[r2SCAN] AlPd3 (I4/mmm): theoretical density = 9.87 g/cm3, energy above the convex hull of competing phases = 41 meV per atom, cohesive energy = 4.58 eV/atom, DOS at EF = 0.38 per eV per atom
[r2SCAN+D3(BJ)] S2Se4TaTe2W3 (P3m1): theoretical density = 8.873 g/cm3, mean nearest-neighbor separation = 2.565 angstrom, a-axis lattice constant = 3.353 angstrom, cell length c = 26.29 angstrom, Ta-site bond length averaged over the 6 nearest neighbours = 2.571 angstrom
[r2SCAN+rVV10] melt-quenched amorphous tin indium gallium zinc oxide (Sn0.76In0.11Ga0.08Zn0.05O1.855) (remark: a learned potential made the glass): density (d) = 6.488 g/cm3, Young's modulus of elasticity = 129 GPa, average cation coordination = 5.70, average bond length = 2.063 angstrom, E_form = -1.76 eV/atom
[r2SCAN+rVV10] Al4GaSb5 (R3m): theoretical density = 4.50 g/cm3, energy above the convex hull of competing phases = 1 meV per atom, cohesive energy = 3.43 eV/atom
[r2SCAN+rVV10] Fr5InTe4 (C2): theoretical density = 5.62 g/cm3, energy above the convex hull of competing phases = 15 meV per atom
[HSE06] As4BGaK6 (C2): theoretical density = 2.430 g/cm3, mean nearest-neighbor separation = 2.668 angstrom, a-axis lattice constant = 10.97 angstrom, b lattice parameter = 9.360 angstrom, cell length c = 8.656 angstrom, interaxial angle β in the conventional cell = 109.0 °
[r2SCAN] BaCu4O5 (Pmma): theoretical density = 5.27 g/cm3, energy above the convex hull of competing phases = 49 meV per atom, cohesive energy = 4.34 eV/atom
[r2SCAN+rVV10] amorphous Si52Al28Ge20 oxide (remark: a learned potential made the glass): mass per unit volume = 2.68 g/cm3